Within DFT (r2SCAN), Fe3PtAl4 in Pmmm, orthorhombic is found to have a N_3d(EF) of Fe in states/(eV·Fe atom) of 0.39, a N_5d(EF) of Pt in states/(eV·Pt atom) of 0.14 and a N_3p(EF) of Al in states/(eV·Al atom) of 0.11.
NiCuSb2 in P-3m1, trigonal was studied in DFT (r2SCAN), where its electron-phonon coupling strength equals 0.31, its percentage of the electron-phonon coupling constant λ from the three lowest branches equals 41 %, its superconducting critical temperature Tc equals 0.00 K, its superconducting critical temperature Tc (anisotropic calculation) equals 0.00 K, its electronic specific heat coefficient γ including electron-phonon enhancement equals 4.3 mJ/(K² mol of formula units) and its Fermi-level density of states g(EF) summed over spin equals 0.35 per eV per atom.
Within OFR2, MgLaCuP2 in P3m1, trigonal is found to have an average volume per atom of 20 Å^3/atom.
Within DFT (r2SCAN), Ru2Zn6Ge in C2/m, monoclinic is found to have a real permittivity ε′ at 633 nm of 6.0 and an optical dielectric constant (imaginary part, 633 nm) of 18.
Within DFT (r2SCAN), a neutral Ag vacancy in Ca6Ir2Ag in Immm (site 2b at 0 0.5 0.5, Ag-rich) is found to have an unrelaxed E_form of 1.36 eV and a net magnetic moment change Δμ of 0.0 μB.
Within r²SCAN+rVV10, C3H8ClNO4 in P21/c, monoclinic is found to have a shortest H–N distance of 1.03 Å, a shortest C–H distance of 1.08 Å and a shortest O–Cl distance of 1.44 Å.
Within r²SCAN+rVV10, Ti4Sb2Se3S8 in P3, trigonal is found to have an average volume per atom of 24 Å^3/atom.
Within DFT (r2SCAN), Sr5Ga2Ge in I4/mcm, tetragonal is found to have an incompressibility of 28 GPa.
Cs2CaCdP2 in P-4m2 was studied in hybrid DFT (HSE06), where its computed electronic band gap equals 1.8 eV.
Within hybrid DFT (HSE06), U3F12·H2O in Cm is found to have a largest magnitude of the magnetisation integrated over one U-centred atomic sphere of 1.70 μB.
K2CeCdS4 in P2/m, monoclinic was studied in r²SCAN+rVV10, where its electron effective mass equals 37.00 m₀.
BaY2ZnS5 in I4/mcm was studied in hybrid DFT (HSE06), where its computed min. direct gap equals 2.05 eV and its bandgap calculated with spin–orbit coupling (SOC) equals 2.05 eV.